Computed values

Within G0W0+BSE, GaPbIO6 (P312) ((0001) biaxial strain, ε = +0.5%) is found to have a binding energy of the lowest direct exciton of 0.526 eV, an energy of the lowest bright exciton of 4.232 eV and a refractive index at 589 nm with excitons of 2.019. CH6BF4N3 (R3m) (at 2 GPa) was studied in HSE06+BSE, where its binding energy of the lowest direct exciton equals 1.902 eV, its energy of the lowest bright exciton equals 5.546 eV and its refractive index at 589 nm with excitons equals 1.580.